Calculated properties

crystal	space group	system	method	result
Si2GeSn	Fmm2	-1.5% uniaxial strain along [010]	GGA-PBE	total energy per atom referenced to zero strain 1.304 meV per atom; uniaxial stress σ (positive in tension) -1.065 GPa
hcp Cd	P6₃/mmc, hexagonal	applied [0001]–[112̄0] shear of +4.5%	PET-OMat-S (machine-learned potential)	total energy per atom referenced to zero strain 0.964 meV per atom; shear stress τ 0.257 GPa